r²SCAN run on Ca3WN3 [P6_3/m, hexagonal] finished: magnetization M = 0.14 μ_B/atom
r2SCAN and r2SCAN+rVV10 run on PtSnSe4 [P2/m, monoclinic] finished: static dielectric constant = 17.8
r2SCAN+rVV10 run on Zn0.34In0.3Zr0.25Ga0.11O1.46 glass (remark: a learned potential made the glass; this method failed its lab check; its conductivities tend to be low) finished: Allen–Feldman (AF) thermal conductivity at T = 300 K = 0.853 W m⁻¹ K⁻¹, thermal diffusivity κ/(ρc) at 300 K = 0.331 mm²/s
HSE run on Tb7NiI12 [R-3, rhombohedral] (remark: 4f levels left out) finished: theoretical direct gap E_g^dir = 0.50 eV